First-principles data

| Crystal | Space group | Case | Functional | Result | measured |
|---|---|---|---|---|---|
| Mo2Rh3Pt3 | Pm | - | r²SCAN | reflectance at a wavelength of 450 nm 71 %; reflectance at a wavelength of 550 nm 65 %; reflectance at a wavelength of 633 nm 63 %; reflectance at a wavelength of 650 nm 63 % | - |
| ErNi9In2 | P4/mbm | - | r²SCAN | heat of formation -0.22 eV atom⁻¹ | - |
| MgPdAs | P4/nmm | - | r²SCAN | elastic stiffness constant C11 120 GPa; elastic stiffness constant C12 57.8 GPa; elastic stiffness constant C13 77.7 GPa; elastic stiffness constant C33 166 GPa; elastic stiffness constant C44 28.4 GPa; elastic stiffness constant C66 29.0 GPa | - |
| RbPuSnS3 | P21/m | tin-119 Mössbauer spectra | r²SCAN+rVV10 | quadrupole splitting (QS) at the Sn site 1.12 mm/s; V_zz at the Sn nucleus -13.6 ×10²¹ V/m² | - |
| monoclinic Cu2GeS3 | Cc | Ge 3d XPS peak, reference: germanium, in space group 227 | r²SCAN | binding energy with respect to the top of the valence band 30.68 eV; core-level shift 1.32 eV; initial-state contribution to the binding energy shift 1.35 eV; screening contribution to ΔE_B -0.03 eV | - |
| SrB2O4 | Pbcn | - | r²SCAN | computed band gap E_g 5.64 eV | - |
| BeO | P42/mnm | - | LDA | lowest q = 0 optical phonon frequency ν_opt (minus sign if imaginary) 181.3 cm-1; mean high-frequency relative permittivity 3.018; static refractive index n(0) averaged over directions 1.737; refractive index difference n_e − n_o -0.015 | BeO (P63mc): electronic permittivity = 2.9 (square of refractive index), refractive index = 1.73; BeO (bromellite, P63mc): size of the birefringence = 0.015 (at 589 nm) |
| Cs3SnGe2Cl9 | P-3m1 | - | r²SCAN+rVV10 | electron effective mass m* 0.31 mₑ | - |